Simulation summary

1. monoclinic Rb₂YPuS₄ (space group P2/m, no. 10): r2SCAN+rVV10 shifted to the HSE06 gap long-wavelength index of refraction 2.16, ε_inf 4.66, refractive index at a wavelength of 589 nm 2.31, Δn (long-wavelength limit) 0.167, birefringence at 589 nm 0.276, direct absorption onset at α = 1 μm⁻¹ 2.32 eV